Computed values

formula; space group; theory; remark; result
orthorhombic WHf₅; No. 65; r²SCAN-L; -; "unit cell volume 254.4 Å³; number of formula units Z 2"
K2BeSe2; Ibam; r²SCAN+rVV10; -; "cell volume 523.2 Å³; number of formula units Z 4"
rhombohedral TaLaCa₂O₆; No. 148; DFT-HSE06; -; cell volume V (hexagonal axes, 30 atoms) 432.8 Å³
C3Se8; P-1; DFT (LDA); -; "unit-cell volume (Z = 2) 474.3 Å³; volume per atom 21.56 Å³"
trigonal CuMg₈As₆; No. 157; DFT-r2SCAN; -; "volume of the unit cell 307.8 Å³; number of atoms in the cell 15"
zincblende BePo; No. 216; DFT-HSE06; -; unit-cell volume (Z = 4) 199.6 Å³
monoclinic Bi₄SeS₃I₄; No. 6; AM05; doubtful: it relaxed to a cell whose proportions differ from the given one's by over 8%; "conventional cell volume 409.1 Å³; number of formula units Z 1"
B2 MgY; -; optB88-vdW; -; "unit-cell volume 53.69 Å³; number of atoms in the cell 2; volume per atom 26.85 Å³"
rhombohedral Sr₃B₂O₆; No. 167; DFT-r2SCAN; -; "cell volume (hexagonal axes) 893.2 Å³; number of formula units Z 6; volume per atom 13.53 Å³"
hexagonal AlBNAs; No. 187; vdW-DF-C09; -; "conventional cell volume 60.43 Å³; number of atoms in the cell 4; volume per atom 15.11 Å³"
tetragonal SnBeAg₂S₄; No. 121; r²SCAN+rVV10; -; "conventional cell volume 333.4 Å³; number of formula units Z 2"
rocksalt YN; No. 225; PET-OMat-S (machine-learned potential); -; "cell volume V 117.9 Å³; number of formula units Z 4"
tetragonal Al₂SbBi; No. 115; MACE-MPA-0 (machine-learned potential); -; "volume of the unit cell 125.8 Å³; number of formula units Z 1"
defect chalcopyrite Ga₂MnSe₄; -; DFT-r2SCAN; -; "unit cell volume 352.5 Å³; number of atoms in the cell 14"
δ-Ni₃Nb; -; DFT-r2SCAN; -; unit cell volume (8 atoms) 96.32 Å³
triclinic Ni₃Cu₃Pt₄Ir₄; No. 1; PET-OMat-S (machine-learned potential); -; "cell volume 190.6 Å³; number of atoms in the cell 14"
HPO3; P21/c; r²SCAN+rVV10; -; unit cell volume (20 atoms) 220.0 Å³
monoclinic Al₅GaP₄Sb₂; No. 8; DFT-r2SCAN; -; unit-cell volume (Z = 2) 555.0 Å³
hexagonal HfC; No. 186; DFT-PBEsol; -; "volume of the unit cell (8 atoms) 113.3 Å³; volume per atom 14.16 Å³"
cubic SnNi₄SiO₈; No. 216; r²SCAN+rVV10; -; "conventional cell volume 566.9 Å³; number of formula units Z 4"
ζ′-SnAu₅; -; DFT-HSE06; -; "unit-cell volume (hexagonal axes) 331.3 Å³; number of atoms in the cell 18"
Cu3SF; Pbcm; r²SCAN+rVV10; -; "cell volume 527.2 Å³; number of atoms in the cell 40; volume per atom 13.18 Å³"
triclinic C₄F₁₂P₂; No. 2; HSE06+D3(BJ); -; volume of the unit cell (Z = 1) 259.2 Å³
Cu; Fm-3m; LAK; -; volume of the unit cell (4 atoms) 48.65 Å³
MgSnO3; Pca21; MACE-MPA-0 (machine-learned potential); -; "cell volume V 226.1 Å³; number of atoms in the cell 20"
tetragonal Pb₂Ru; No. 123; DFT-HSE06; -; unit cell volume (Z = 1) 70.87 Å³
orthorhombic InBiBa₂Se₅; No. 36; r²SCAN+rVV10; -; conventional cell volume (36 atoms) 1096 Å³
orthorhombic GaIn₂AlAs₂Sb₂; No. 25; DFT-PBEsol; -; "unit cell volume 227.8 Å³; number of formula units Z 1"
orthorhombic Sc₃S; No. 63; DFT-PBEsol; -; unit cell volume (Z = 4) 308.2 Å³
tetragonal LaKF₄; No. 123; TM; -; "volume of the unit cell 101.3 Å³; number of formula units Z 1"
rhombohedral GaZnAu₄Sc₂; No. 166; DFT-r2SCAN; -; "volume of the unit cell (hexagonal axes) 421.1 Å³; number of atoms in the cell 24; volume per atom 17.54 Å³"
BaPd2S4; P21/m; r²SCANh; -; "volume of the conventional unit cell 313.5 Å³; number of formula units Z 2"